{"formula": "C9H14N2O2", "sg": "P-1", "xc": "r2SCAN+rVV10", "dNN(H–N) [angstrom]": 1.03, "dNN(C–H) [angstrom]": 1.09, "dNN(C–O) [angstrom]": 1.24, "dNN(C–N) [angstrom]": 1.34, "C–C nearest-neighbor distance [angstrom]": 1.51}
{"formula": "Rb3PrAc2S6", "sg": "C2/m", "xc": "r2SCAN+rVV10", "dNN(Pr–S) [angstrom]": 2.90, "dNN(Ac–S) [angstrom]": 2.99, "dNN(Rb–S) [angstrom]": 3.34}
{"formula": "Ti2TaMo", "sg": "Immm", "xc": "r2SCAN", "dNN(Ti–Mo) [angstrom]": 2.63, "dNN(Ta–Mo) [angstrom]": 2.79}
{"formula": "monoclinic HgP2", "sg": "P21/c", "xc": "r2SCAN", "P–P nearest-neighbor distance [angstrom]": 2.19, "dNN(Hg–P) [angstrom]": 2.49}
{"formula": "tetragonal Sc5Ag4Al", "sg": "P4/mmm", "xc": "r2SCAN", "dNN(Sc–Ag) [angstrom]": 2.92, "dNN(Sc–Al) [angstrom]": 2.95}
{"formula": "orthorhombic La4Ni13C4", "sg": "Cmmm", "xc": "r2SCAN", "C–C nearest-neighbor distance [angstrom]": 1.36, "dNN(Ni–C) [angstrom]": 1.88, "Ni–Ni nearest-neighbor distance [angstrom]": 2.44, "dNN(La–Ni) [angstrom]": 2.65}
{"formula": "CsTcCoP2", "sg": "I-4m2", "xc": "r2SCAN", "dNN(Co–P) [angstrom]": 2.26, "dNN(Tc–P) [angstrom]": 2.26, "dNN(Cs–P) [angstrom]": 3.71}
{"formula": "KCoUSe3", "sg": "Cmcm", "xc": "r2SCAN+rVV10", "dNN(Co–Se) [angstrom]": 2.40, "dNN(U–Se) [angstrom]": 2.82, "dNN(K–Se) [angstrom]": 3.26}
{"formula": "orthorhombic La3Au4Zn2", "sg": "Amm2", "xc": "r2SCAN", "dNN(Au–Zn) [angstrom]": 2.70, "dNN(La–Au) [angstrom]": 3.04, "Au–Au nearest-neighbor distance [angstrom]": 3.05}
{"formula": "NaAcBe2H8", "sg": "P-3", "xc": "r2SCAN", "dNN(Be–H) [angstrom]": 1.41, "dNN(Na–H) [angstrom]": 2.26, "dNN(Ac–H) [angstrom]": 2.52}
{"formula": "trigonal KAgSnBr6", "sg": "P-31c", "xc": "r2SCAN+rVV10", "dNN(Sn–Br) [angstrom]": 2.63, "dNN(Ag–Br) [angstrom]": 2.85, "dNN(K–Br) [angstrom]": 3.21}
{"formula": "monoclinic AgCuF3", "sg": "C2/m", "xc": "r2SCAN+U", "dNN(Cu–F) [angstrom]": 1.88, "dNN(Ag–F) [angstrom]": 2.39}
{"formula": "hexagonal Tb12Re5C15", "sg": "P-62m", "xc": "r2SCAN", "C–C nearest-neighbor distance [angstrom]": 1.35, "dNN(Re–C) [angstrom]": 1.89, "dNN(Tb–C) [angstrom]": 2.36}
{"formula": "trigonal NaBaAsO4", "sg": "P3m1", "xc": "r2SCAN", "dNN(As–O) [angstrom]": 1.67, "dNN(Na–O) [angstrom]": 2.21, "dNN(Ba–O) [angstrom]": 2.53}
{"formula": "orthorhombic Cd2UOsO8", "sg": "Cmmm", "xc": "r2SCAN", "dNN(Os–O) [angstrom]": 1.78, "dNN(U–O) [angstrom]": 1.96, "dNN(Cd–O) [angstrom]": 2.23}
{"formula": "orthorhombic Zr2NiSi3", "sg": "Fmmm", "xc": "r2SCAN", "dNN(Ni–Si) [angstrom]": 2.14, "dNN(Zr–Si) [angstrom]": 2.86}
{"formula": "trigonal Rb3SrHg2Cl9", "sg": "P-3m1", "xc": "r2SCAN+rVV10", "dNN(Hg–Cl) [angstrom]": 2.61, "dNN(Sr–Cl) [angstrom]": 2.80, "dNN(Rb–Cl) [angstrom]": 3.52}
{"formula": "rhombohedral KLiB2Br8", "sg": "R-3", "xc": "r2SCAN+rVV10", "dNN(B–Br) [angstrom]": 2.01, "dNN(Li–Br) [angstrom]": 2.77, "dNN(K–Br) [angstrom]": 3.60}
{"formula": "trigonal SrMg2S3", "sg": "P-3m1", "xc": "r2SCAN", "dNN(Mg–S) [angstrom]": 2.65, "dNN(Sr–S) [angstrom]": 2.92}
{"formula": "triclinic Ag3InF8", "sg": "P1", "xc": "r2SCAN", "dNN(In–F) [angstrom]": 2.03, "dNN(Ag–F) [angstrom]": 2.11}
{"formula": "cubic Ti3Rh4Al8", "sg": "Fm-3m", "xc": "r2SCAN", "dNN(Rh–Al) [angstrom]": 2.48, "dNN(Ti–Rh) [angstrom]": 2.53}
{"formula": "triclinic EuCr2F12", "sg": "P-1", "xc": "r2SCAN+U+rVV10", "dNN(Cr–F) [angstrom]": 1.69, "dNN(Eu–F) [angstrom]": 2.32}
{"formula": "orthorhombic Ba2AuS3", "sg": "Immm", "xc": "r2SCAN+rVV10", "dNN(Au–S) [angstrom]": 2.41, "dNN(Ba–S) [angstrom]": 3.10}
{"formula": "CaAgSn", "sg": "Imm2", "xc": "r2SCAN", "dNN(Ag–Sn) [angstrom]": 2.78, "dNN(Ca–Sn) [angstrom]": 3.14, "dNN(Ca–Ag) [angstrom]": 3.18}